Simulation summary

Crystal	Space group	Case	Functional	Median MFP of heat-carrying phonons [nm]	Median velocity of the phonons responsible for heat conduction [km s⁻¹]	Median relaxation time τ of the heat carriers [ps]
double perovskite Gd2ZnTiO6	-	temperature: 300 K	r²SCAN	41	2.8	11
MnPdTeO6	P-31c, No. 163	temperature: 300 K	r²SCAN+U	48	3.1	15
AgCu2TaSe4	P-42m, No. 111	temperature: 600 K	r²SCAN+rVV10	46	1.6	25
In2O3	Pbca	at 300 K	r²SCAN	84	2.9	26
YAlSe3	Cmc2_1, No. 36	temperature: 600 K	r²SCAN+rVV10	24	2.0	11
La3Si2O8F	C2/c	at 600 K	r²SCAN	8.6	2.6	3.0
CuZn2(PO4)2	P-1, No. 2	temperature: 600 K	r²SCAN	20	2.9	4.9
YMoN3	P2_1/m, No. 11	temperature: 300 K	r²SCAN	59	3.2	16
Ba4TiP4	P-43n, No. 218	temperature: 300 K	r²SCAN+rVV10	120	2.0	47
marcasite FeTe2	Pnnm	at 600 K	r²SCAN	42	2.6	16
Fe3Si	Fm-3m	at 300 K	r²SCAN	7.1	3.3	2.2
ordered Ba0.5Sr0.5F	R-3m, No. 166	temperature: 300 K	r²SCAN	28	2.1	14
Ba3P6O6N8	P-3, No. 147	temperature: 600 K	r²SCAN	6.1	2.6	3.7
BeCdSi2P4	I-4	at 300 K	r²SCAN	230	3.2	72
NaTbGeO4	Pnma, No. 62	temperature: 300 K	r²SCAN	32	2.6	12
BaMgO2	Cmcm, No. 63	temperature: 600 K	r²SCAN	4.2	2.8	2.0
La2MgGeO6	R-3, No. 148	temperature: 300 K	r²SCAN	5.6	2.6	2.3
BiNbO4	Pnna, No. 52	temperature: 300 K	r²SCAN	6.3	2.0	4.2
ordered CuGa0.5Al0.5S2	I-42m, No. 121	temperature: 600 K	r²SCAN	78	2.9	26
ordered CuIn0.5Al0.5Te2	I-4, No. 82	temperature: 300 K	r²SCAN+rVV10	180	1.9	89
pyrite-type ZnSe2	Pa-3, No. 205	temperature: 300 K	r²SCAN	11	2.3	5.8
Al2BiAs	I-42d, No. 122	temperature: 300 K	r²SCAN+rVV10	350	2.1	150
Sr2PtSnO6	P2_1/c, No. 14	temperature: 300 K	r²SCAN	21	2.9	7.1
Gd2IrO6	P2_12_12_1, No. 19	temperature: 300 K	r²SCAN	65	2.4	24